* monoclinic K$_2$Sn$_3$Te$_5$ [C2/m, monoclinic]: PBEsol unit cell volume 715.1 Å³, number of atoms in the cell 20, volume per atom 35.75 Å³
* monoclinic LiSbS$_2$ [P2$_1$/m, monoclinic]: PW91 unit cell volume 174.5 Å³, number of atoms in the cell 8, volume per atom 21.81 Å³
* silver subfluoride (Ag2F) [P-3m1]: PBE unit cell volume (3 atoms) 46.52 Å³
* orthorhombic tantalum(V) oxide [Cmmm, orthorhombic]: r2SCAN unit cell volume 194.0 Å³, number of formula units Z 2
* KGaPo2 [I4/mcm]: PET-MAD-S 1.6 (machine-learned potential) unit cell volume (Z = 4) 550.7 Å³, volume per atom 34.42 Å³
* ZrVNb2N4 [P3m1]: PBEsol unit cell volume (8 atoms) 81.92 Å³
* monoclinic Na$_2$CaO$_2$ [C2/c, monoclinic]: r2SCAN unit cell volume (Z = 4) 312.4 Å³, volume per atom 15.62 Å³
* WMoSi2 [Imm2]: rMS-RPBEl unit cell volume (8 atoms) 117.9 Å³
* orthorhombic Gd$_2$ReB$_6$ [Pbam, orthorhombic]: r2SCAN unit cell volume (Z = 4) 397.4 Å³, volume per atom 11.04 Å³
* orthorhombic Ag$_3$Sb [Pmmn, orthorhombic]: PBEsol unit cell volume (Z = 2) 149.0 Å³, volume per atom 18.63 Å³
* rhombohedral indium [R$\bar{3}$m, rhombohedral]: PBE+D3(BJ) unit cell volume (hexagonal axes) 78.97 Å³, number of atoms in the cell 3, volume per atom 26.32 Å³
* PtNi2Cu2Al5 [P3m1]: LDA unit cell volume 137.3 Å³, number of atoms in the cell 10
* monoclinic NaCrZrF$_7$ [C2/m, monoclinic]: r2SCAN+U unit cell volume 552.0 Å³, number of formula units Z 4, volume per atom 13.80 Å³
* monoclinic PtMoO$_4$ [P2$_1$/c, monoclinic]: r2SCAN+U unit cell volume 391.9 Å³, number of formula units Z 4, volume per atom 16.33 Å³
* tetragonal Mg$_3$Sc$_2$Fe [P4/mmm, tetragonal]: r2SCAN-L unit cell volume (Z = 1) 119.2 Å³, volume per atom 19.86 Å³
* monoclinic Sr$_2$AgBiO$_6$ [P2$_1$/c, monoclinic]: r2SCAN unit cell volume 299.4 Å³, number of formula units Z 2